Simulation summary

Formula; Symmetry; Theory; Mg2Sn2PAs3–Mg2Pb2PAs3 mixing energy (C2 endmembers as reference) [meV/atom]
Mg2SnPbPAs3; P1; optB86b-vdW; -0.124